Calculated properties

With PBE, we obtain for Ga-I (+1% uniaxial strain along [100]) (remark: doubtful) an energy relative to the unstrained cell of 0.466 meV/atom. With MACE-MPA-0 (machine-learned potential), we obtain for high quartz (SiO2) (+1.6% biaxial strain in the (11-20) plane) an energy relative to the unstrained cell of 4.836 meV/atom and a mean in-plane stress, positive in tension of 3.467 GPa. With MACE-MPA-0 (machine-learned potential), we obtain for CuAu-ordered InGaP2 (+2% biaxial strain in the (001) plane, other dimensions held) an energy relative to the unstrained cell of 9.162 meV/atom and a mean in-plane stress, positive in tension of 2.923 GPa. With PET-OMAD-S+D3(BJ) (machine-learned potential), we obtain for wurtzite ZnTe (P63mc) (+1.6% uniaxial strain along [0001]) an energy relative to the unstrained cell of 1.896 meV/atom and a uniaxial stress, positive in tension of 1.397 GPa. With GFN1-xTB (tight binding), we obtain for gallium aluminum phosphide (Ga5AlP6) (Cm) (-3% uniaxial strain along [010], other dimensions held) an energy relative to the unstrained cell of 8.495 meV/atom and a uniaxial stress, positive in tension of -4.200 GPa. With PET-MAD-S 1.6 (machine-learned potential), we obtain for fluorite-type SrCl2 (+0.5% biaxial strain in the (110) plane) an energy relative to the unstrained cell of 0.254 meV/atom and a mean in-plane stress, positive in tension of 0.281 GPa. With MEAM (force field), we obtain for α-Ti (P63/mmc) (-0.8% biaxial strain in the (0001) plane) an energy relative to the unstrained cell of 1.382 meV/atom and a mean in-plane stress, positive in tension of -1.597 GPa. Calculations on rock salt HfC (Fm-3m) (-1% biaxial strain in the (110) plane) with PET-OMat-S (machine-learned potential) yield an energy relative to the unstrained cell of 3.996 meV/atom and a mean in-plane stress, positive in tension of -5.188 GPa. With PBE, we obtain for hafnium germanide (Hf2Ge) (I4/mcm) (+2% biaxial strain in the (001) plane) (remark: doubtful) an energy relative to the unstrained cell of 12.44 meV/atom. Calculations on B20 RuSi (+1% biaxial strain in the (001) plane) with PET-MAD-S 1.6 (machine-learned potential) yield an energy relative to the unstrained cell of 1.704 meV/atom and a mean in-plane stress, positive in tension of 2.039 GPa. Calculations on fluorite CeO2 (-1.5% biaxial strain in the (001) plane) with PBEsol yield an energy relative to the unstrained cell of 8.059 meV/atom and a mean in-plane stress, positive in tension of -6.262 GPa. Calculations on Y2C (R-3m) (+3% biaxial strain in the (0001) plane) with PET-OMat-S (machine-learned potential) yield an energy relative to the unstrained cell of 19.31 meV/atom and a mean in-plane stress, positive in tension of 4.362 GPa. Calculations on Li2PdO2 (Immm) (-2.25% uniaxial strain along [010], other dimensions held) with LAK yield an energy relative to the unstrained cell of 3.056 meV/atom and a uniaxial stress, positive in tension of -3.159 GPa. With PET-MAD-S 1.6 (machine-learned potential), we obtain for zinc oxide (ZnO) (-1.6% biaxial strain in the (0001) plane) an energy relative to the unstrained cell of 4.290 meV/atom and a mean in-plane stress, positive in tension of -3.668 GPa. Calculations on Pd (-1.2% uniaxial strain along [001]) with MEAM (force field) yield an energy relative to the unstrained cell of 0.540 meV/atom and a uniaxial stress, positive in tension of -0.963 GPa. With MACE-MPA-0 (machine-learned potential), we obtain for CsRbMg2Cl6 (P-6m2) (-1% biaxial strain in the (0001) plane) an energy relative to the unstrained cell of 0.571 meV/atom and a mean in-plane stress, positive in tension of -0.324 GPa. With rev-vdW-DF2, we obtain for Si2GeSn (Pmm2) (+2.25% biaxial strain in the (001) plane) an energy relative to the unstrained cell of 8.555 meV/atom and a mean in-plane stress, positive in tension of 2.360 GPa. With PET-MAD-S 1.6+D3(BJ) (machine-learned potential), we obtain for AlBNP (P3m1) (-1% uniaxial strain along [1-100]) an energy relative to the unstrained cell of 1.256 meV/atom and a uniaxial stress, positive in tension of -3.518 GPa. With PBE+D3(BJ), we obtain for gallium phosphide (GaP) (-3% biaxial strain in the (111) plane) an energy relative to the unstrained cell of 23.97 meV/atom and a mean in-plane stress, positive in tension of -6.556 GPa. With PET-MAD-S 1.6 (machine-learned potential), we obtain for B3N2As (I-4m2) (+1.6% biaxial strain in the (001) plane) an energy relative to the unstrained cell of 5.027 meV/atom and a mean in-plane stress, positive in tension of 6.191 GPa. Calculations on yttrium tantalum niobium oxide (Y2TaNbO8) (C2) (+2.25% biaxial strain in the (010) plane) with PBE (remark: doubtful) yield an energy relative to the unstrained cell of 11.83 meV/atom. With PBE+D3(BJ), we obtain for 2H-SiC (P63mc) (-2.25% biaxial strain in the (10-10) plane) an energy relative to the unstrained cell of 19.01 meV/atom and a mean in-plane stress, positive in tension of -13.46 GPa. Calculations on the Ni-Ga compound Ni2Ga3 (P-3m1) (+2% biaxial strain in the (0001) plane) with r²SCAN (remark: doubtful) yield an energy relative to the unstrained cell of 9.420 meV/atom. Calculations on BN (P-6m2) (-3% biaxial strain in the (0001) plane) with rev-vdW-DF2 yield an energy relative to the unstrained cell of 58.81 meV/atom and a mean in-plane stress, positive in tension of -37.65 GPa.